DFT results

crystal; space group; case; functional; remark; result
CaCuMnGe2; #119; -; PBEsol+SOC; -; "DOS within ~0.2 eV of EF 0.529 states/eV per atom; max. atomic spin moment ms 3.246 μB; maximum on-site orbital magnetic moment (absolute value) 0.013 μB"
InGaNBi; Pmn21; -; optPBE-vdW; -; DOS within ~0.2 eV of EF 0.275 states/eV per atom
AgPbSeBr; #129; -; rVV10; -; DOS within ~0.2 eV of EF 0.219 states/eV per atom
LaRh2Si2N; #139; -; PBEsol; -; "DOS within ~0.2 eV of EF 0.378 states/eV per atom; Hill-averaged shear modulus GH 78.78 GPa; Young's modulus E in the Hill approximation 206.2 GPa; elastic constant C11 251.0 GPa; elastic constant C12 144.1 GPa; elastic constant C13 121.0 GPa"
Nb2N; #58; -; PBEsol; -; "DOS within ~0.2 eV of EF 0.467 states/eV per atom; directionally averaged bare plasma frequency 5.253 eV; ⟨ρλ⟩ (orientational average) 10.17 10⁻¹⁶ Ω m²"
LaAu2Hg2; I4/mmm; -; HSE06; -; DOS within ~0.2 eV of EF 0.414 states/eV per atom
ZrPt8; #139; -; r2SCAN-L; -; DOS within ~0.2 eV of EF 0.961 states/eV per atom
Ti2Ag3; #139; P = 10 GPa; LDA; -; "DOS within ~0.2 eV of EF 1.220 states/eV per atom; max. atomic spin moment ms 0.000 μB"
Pt5SnSb; #123; -; LDA; -; DOS within ~0.2 eV of EF 0.429 states/eV per atom
Hf6CoSe2; #189; ε_[1-100] = +0.8%, uniaxial; rVV10; -; "DOS within ~0.2 eV of EF 0.567 states/eV per atom; E(ε) − E(0) 0.558 meV/atom; σ (uniaxial, tension positive) 1.145 GPa"
MgGa5(110); #12; t_film = 3.7 Å; PBEsol; -; DOS within ~0.2 eV of EF 0.493 states/eV per atom
Zr3Ga3Al2; #47; under biaxial strain of +0.75% in the (100) plane; PBEsol; -; "DOS within ~0.2 eV of EF 0.498 states/eV per atom; E(ε) − E(0) 1.067 meV/atom; average in-plane stress (tensile positive) 1.210 GPa"
Pd2CuSn; #123; -; TM; -; "DOS within ~0.2 eV of EF 0.389 states/eV per atom; average vF 6.816 10⁵ m/s"
GaB4NP4; #160; -; SCAN+rVV10; -; DOS within ~0.2 eV of EF 0.111 states/eV per atom
TiW2C2; #71; lattice fixed to that of TiV2C2; PBEsol; -; "DOS within ~0.2 eV of EF 0.527 states/eV per atom; directionally averaged bare plasma frequency 5.181 eV; ⟨ρλ⟩ (orientational average) 9.037 10⁻¹⁶ Ω m²"
Cd3Sn2Se2Te3; #12; +1.5% equibiaxial strain in (001), other strain components zero; HSE06; -; "DOS within ~0.2 eV of EF 0.029 states/eV per atom; E(ε) − E(0) 3.262 meV/atom; average in-plane stress (tensile positive) 1.202 GPa"
Au2AgZn; #166; -; r2SCAN+SOC; -; "DOS within ~0.2 eV of EF 0.247 states/eV per atom; average vF 11.77 10⁵ m/s"
MoIr3; P63/mmc; +1.5% uniaxial strain along [1-100]; HSE06; -; "DOS within ~0.2 eV of EF 0.475 states/eV per atom; E(ε) − E(0) 5.385 meV/atom; σ (uniaxial, tension positive) 8.298 GPa"
NbVC; #65; -; HSE06; -; DOS within ~0.2 eV of EF 0.437 states/eV per atom
NiCu2Al2; Cm; (010) surface, 5.3 Å film; PBEsol; doubtful; DOS within ~0.2 eV of EF 0.400 states/eV per atom
LaCo3Pd2; Cmmm; -3% uniaxial strain along [010]; LDA; -; "DOS within ~0.2 eV of EF 1.204 states/eV per atom; spin polarization ratio near the Fermi energy -69.25 %; max. atomic spin moment ms 1.512 μB"
Co2AgSi2; #127; -; r²SCAN; -; DOS within ~0.2 eV of EF 0.300 states/eV per atom
SnCd3Se4; #139; -; r²SCAN; -; DOS within ~0.2 eV of EF 0.130 states/eV per atom
Ir8Ni(100); #139; t_film = 8.1 Å; PBEsol; -; DOS within ~0.2 eV of EF 1.284 states/eV per atom
Fe7Co; #166; -; SCAN+rVV10; -; "DOS within ~0.2 eV of EF 0.676 states/eV per atom; spin polarization ratio near the Fermi energy -56.50 %; max. atomic spin moment ms 2.754 μB"
CsCl-type RhIn; Pm-3m; -; LDA; doubtful: the average over energy may be far from the value at the Fermi level itself, and can even change the other way; DOS within ~0.2 eV of EF 0.600 states/eV per atom
IrCo2Ni; -; (11-20)-oriented film, approx. thickness 8 Å, Rh instead of the outermost Co; r²SCAN; doubtful: this method may have relaxed the cell to another structure than the given one; "DOS within ~0.2 eV of EF 0.861 states/eV per atom; spin polarization ratio near the Fermi energy -49.67 %; max. atomic spin moment ms 2.122 μB"
full-Heusler ZrCo2Ga; -; -; PBEsol; -; "DOS within ~0.2 eV of EF 0.477 states/eV per atom; average vF 2.960 10⁵ m/s; spin polarization ratio near the Fermi energy 60.74 %; max. atomic spin moment ms 0.560 μB; magnetocrystalline anisotropy energy E_MCA (positive favors an easy axis) 0.000 meV/atom; E_MCA/V (easy axis positive) 0.000 MJ/m³"
AlGaSe2Te; #160; P = 8 GPa; r2SCAN+D4; -; DOS within ~0.2 eV of EF 0.202 states/eV per atom
Au2HgSnS3Te; #8; -; BEEF-vdW; -; DOS within ~0.2 eV of EF 0.108 states/eV per atom
WRu2Al; #123; -; PBEsol; -; "DOS within ~0.2 eV of EF 0.556 states/eV per atom; average vF 4.961 10⁵ m/s; Hill-averaged shear modulus GH 131.2 GPa; Young's modulus E in the Hill approximation 338.9 GPa; elastic constant C11 410.5 GPa; elastic constant C12 177.6 GPa"
Pd3SeS5; #146; -; r2SCAN+rVV10; -; DOS within ~0.2 eV of EF 0.290 states/eV per atom